We ran r2SCAN+rVV10 on K2YbMgBi2 (P-4m2) (at 300 K) and found that its phonon frequency at which cumulative κ_lat reaches 50% of the total is 24 cm-1 and its phonon frequency at which cumulative κ_lat reaches 90% of the total is 56 cm-1.